Computed values

crystal; symmetry; theory; constant-volume heat capacity at 50 K [J/(mol K)]; constant-volume heat capacity at 100 K [J/(mol K)]; constant-volume heat capacity at 200 K [J/(mol K)]; constant-volume heat capacity at 298 K [J/(mol K)]; constant-volume heat capacity at 600 K [J/(mol K)]; constant-volume heat capacity at 1000 K [J/(mol K)]
CsCl-type ScZn; -; r2SCAN; 15.6; 33.4; 44.6; 47.4; 49.2; 49.6
C2H5Li2NO6S; Pna21; r²SCAN+rVV10; 39; 85; 153; 202; 296; 352